Computed values

r2SCAN run on Fe3WN4 (space group Pm-3m) finished: ρ = 8.94 g/cm³, cohesive energy per atom = 5.22 eV/atom, DOS at E_F = 0.318 per eV per atom
optB86b-vdW run on BiTe3 (space group R-3m) finished: ρ = 7.23 g/cm³, ΔE vs. competing phases = 23 meV per atom
r2SCAN run on CoFeN2 (space group I-42d) finished: ρ = 5.77 g/cm³, ΔE vs. competing phases = 136 meV per atom, cohesive energy per atom = 4.72 eV/atom, DOS at E_F = 0.29 per eV per atom
r2SCAN run on LiZrSiAs (space group P4/nmm) finished: ρ = 5.00 g/cm³, cohesive energy per atom = 4.59 eV/atom, DOS at E_F = 0.163 per eV per atom